ZnAl₂GeAs₄ in I-42m
functional: r2SCAN+rVV10
unit cell volume (Z = 2): 360.2 Å³

Bi₄As₂S₃ in C2/m
functional: r2SCAN+rVV10
unit cell volume (108 atoms): 2924 Å³
volume per atom: 27.07 Å³